Computed values

We ran r2SCAN on NbGe2 [Fddd] and found that its ε_2 at 3 eV excluding the intraband (Drude) term is 20 and its ε_2 at 5 eV excluding the intraband (Drude) term is 20.
We ran r2SCAN on FeIr2 [C2/m] and found that its DOS at E_F with SOC is 0.80 per eV per atom and its cohesive energy including spin-orbit coupling is 5.88 eV/atom.
When Ca2AgGe2 [C2/m] is calculated with r2SCAN, the electronic DOS at the Fermi energy is 0.32 per eV per atom.
When Fe3O4 [Fd-3m] (at 5 GPa) is calculated with SOGGA11, the magnetic moment is 0.86 μB/atom. Experimentally, Fe3O4 (magnetite, Fd-3m) at ambient pressure has a saturation moment per atom of 0.583 μB (saturation moment per formula unit).